First-principles data

Calculations on Mg3Ag12In (P4/mmm) with DFT-r2SCAN yield a volume of the unit cell (Z = 1) of 283.2 Å³.

With DFT-r2SCAN, we obtain for Pd2MgSb (Immm) a unit cell volume of 136.7 Å³ and a number of atoms in the cell of 8.

With DFT-PBEsol, we obtain for PdTiGe (P-62m) a unit cell volume (Z = 3) of 137.2 Å³.

Calculations on Si4GeC3 (P-43m) with PET-OMAD-S (machine-learned potential) yield a cell volume (8 atoms) of 101.2 Å³.

With BLYP, we obtain for FePt (Pm-3m) (remark: not the ground state) a cell volume V (Z = 1) of 30.29 Å³.

Calculations on Al3BC3 (P6_3/mmc) with DFT-HSE06 yield a unit-cell volume (Z = 2) of 158.8 Å³ and a volume per atom of 11.34 Å³.

Calculations on SnMoZrS6 (Cm) with r2SCAN+D3(BJ) yield a volume of the conventional unit cell (18 atoms) of 380.3 Å³ and a volume per atom of 21.13 Å³.

With WC, we obtain for ordered Pd4Sn0.5Ge0.5 (C2/m) a unit cell volume of 331.2 Å³ and a number of atoms in the cell of 20.

Calculations on Al3Co4W (I4/mmm) with DFT-PBEsol yield a unit cell volume (Z = 2) of 190.4 Å³.

Calculations on MgP4O8 (P-1) with DFT-PBEsol yield a unit cell volume (Z = 1) of 167.9 Å³ and a volume per atom of 12.92 Å³.

Calculations on YSc2N3 (Immm) with optB88-vdW yield a conventional cell volume of 150.7 Å³ and a number of formula units Z of 2.

Calculations on VW2N3 (Amm2) with DFT-r2SCAN yield a unit-cell volume (12 atoms) of 116.0 Å³.

With DFT-PBE, we obtain for ordered Hf0.5Zr0.5O2 (Pban) a unit cell volume of 136.6 Å³, a number of atoms in the cell of 12 and a volume per atom of 11.39 Å³.

With DFT-PBEsol, we obtain for Sr2AsBr (R-3m) a volume of the conventional unit cell (hexagonal axes, Z = 3) of 383.1 Å³ and a volume per atom of 31.92 Å³.

With r2SCAN+U, we obtain for NiGeTeO6 (P4_2nm) a conventional cell volume (Z = 2) of 184.7 Å³.

Calculations on RuIrSi2 (Pmn2_1) with optB88-vdW yield a unit cell volume (8 atoms) of 112.0 Å³.